Simulation summary

compound, space group, theory, remark, result
monoclinic La₂AgP₂O, C2/m, r2SCAN+SOC, "The undoped crystal's own electrons and holes change the coefficient by 10 μV/K or more up to 10¹⁹ per cm³ at 600 K and up to 10²⁰ at 900 K, and the second set's often at heavier doping and lower temperature too. Those values hang on the gap, and on giving electrons and holes the same relaxation time. r2SCAN usually makes a gap too narrow. HSE06 gives these bands a gap of 0.57 eV", intrinsic thermopower along the third most conductive direction at 300 K -125 μV K⁻¹; intrinsic thermopower along the third most conductive direction at 600 K -76 μV K⁻¹; intrinsic thermopower along the third most conductive direction at 900 K -91 μV K⁻¹
monoclinic Pd(NO₃)₂, P2₁/c, r2SCAN+SOC, -, Seebeck coefficient at zero doping and T = 900 K 641 μV K⁻¹
rhombohedral bismuth magnesium telluride (Bi₂MgTe₄), R3̄m, HSE06+SOC, -, intrinsic a-axis thermopower at 300 K -147 μV K⁻¹; intrinsic a-axis thermopower at 600 K -113 μV K⁻¹; intrinsic a-axis thermopower at 900 K -92 μV K⁻¹
Au3GeP7, P21/m, r2SCAN+SOC, "The undoped crystal's own electrons and holes change the coefficient by 10 μV/K or more up to 10²⁰ per cm³ at 300 K, up to 10²¹ at 600 K and up to 10²¹ at 900 K, and the second set's often at heavier doping and lower temperature too. Those values hang on the overlap, and on giving electrons and holes the same relaxation time. r2SCAN can close a real gap. HSE06 gives these bands no gap", thermoelectric power of the undoped crystal along its lowest-resistivity direction at 300 K 47 μV K⁻¹; thermoelectric power of the undoped crystal along its lowest-resistivity direction at 600 K 65 μV K⁻¹; thermoelectric power of the undoped crystal along its lowest-resistivity direction at 900 K 73 μV K⁻¹; undoped Seebeck coefficient along the second-best conducting direction at 300 K -36 μV K⁻¹; undoped Seebeck coefficient along the second-best conducting direction at 600 K -66 μV K⁻¹; undoped Seebeck coefficient along the second-best conducting direction at 900 K -85 μV K⁻¹